compound & symmetry & method & screening parameter [Å⁻¹] \\
\hline
2H-CuAlO$_{2}$ & - & a fit to the RPA's screening (on r2SCAN's bands) & 1.40 \\
P2O3 & P21 & a fit to the RPA's screening (on r2SCAN's bands) & 1.30 \\